DFT (r2SCAN) predicts that Sc5Mo2 (I4/mmm) has a Sc 3d electron count per atom (filled states) of 1.8, a Sc 3d-band center vs. EF (occupied states) of -1.05 eV, a Mo 4d electron count per atom (filled states) of 5.4 and a Mo 4d-band center vs. EF (occupied states) of -2.05 eV.
DFT (r2SCAN) predicts that TiAu4Zn (C2/m) has a C11 of 227 GPa, a C12 of 145 GPa, a C13 of 123 GPa, a C22 of 160 GPa, a C23 of 133 GPa and a C33 of 173 GPa.
r2SCAN-L predicts that Cu₃As (Pm3̄m, cubic) has a calculated VBM–CBM gap of 0.9 eV.
Stillinger-Weber (force field) predicts that Hg₂Zn₂SSe₃ (R3m, rhombohedral) has a lowest zone-center optical phonon frequency (negative if imaginary) of 36.69 cm⁻¹.
r2SCAN + SOC predicts that electrons in Ga2SnO4 (Ama2) has a Seebeck coefficient at 300 K and a carrier concentration of 1e+18 cm⁻³ of -575 μV K⁻¹, a Seebeck coefficient at 300 K and a carrier concentration of 1e+19 cm⁻³ of -380 μV K⁻¹, a Seebeck coefficient at 300 K and a carrier concentration of 1e+20 cm⁻³ of -210 μV K⁻¹ and a Seebeck coefficient at 300 K and a carrier concentration of 1e+21 cm⁻³ of -79 μV K⁻¹.
r2SCAN+rVV10 predicts that the neutral In self-interstitial (Inᵢ) in In₄Al₄As₃Sb₅ (Cm, monoclinic) (32-site supercell, all Δμ = 0 relative to the elemental phases) (remark: doubtful: it includes the strain energy of another functional's geometry) has a defect formation energy of 2.9 eV.
r2SCAN+rVV10 gives a neutral La vacancy defect (v_La) in La₂IrGe₃ (Fmmm, orthorhombic) (La-rich limit) a defect formation energy of 4.9 eV.
DFT (r2SCAN) predicts that SrAu₂Zn₄ (P4₂/mnm, tetragonal) has a mass density of 9.42 g cm⁻³, a decomposition energy ΔEd (compound minus competing phases) of 8 meV per atom, a cohesive energy of 2.49 eV atom⁻¹ and an electronic density of states at the Fermi level N(EF) of 0.33 per eV per atom.
DFT (r2SCAN) gives Rh₂CoSn (I4/mmm, tetragonal) a vibrational contribution to the free energy at 50 K of 29 meV per atom, a vibrational contribution to the free energy at 100 K of 25 meV per atom, a vibrational contribution to the free energy at 200 K of 6 meV per atom, a vibrational contribution to the free energy at 298 K of -24 meV per atom, a vibrational contribution to the free energy at 600 K of -160 meV per atom and a vibrational contribution to the free energy at 1000 K of -399 meV per atom.
r2SCAN+rVV10 predicts that Ac₆CdSi₂S₁₄ (P3, trigonal) has a formation energy from the elements of -2.0 eV atom⁻¹.
DFT (r2SCAN) predicts that Mg₃AgAl₃Ge₂ (P6̄2m, hexagonal) has a mean Bader atomic volume of magnesium of 6.5 Å3, a mean Bader atomic volume of silver of 34.2 Å3, a mean Bader atomic volume of aluminum of 12.1 Å3 and a mean Bader atomic volume of germanium of 36.6 Å3.
DFT (r2SCAN) gives Ba3Pd4P4 (Pmmm) a mass density of 6.70 g cm⁻³, a decomposition energy ΔEd (compound minus competing phases) of 28 meV per atom, a cohesive energy of 4.26 eV atom⁻¹ and an electronic density of states at the Fermi level N(EF) of 0.29 per eV per atom.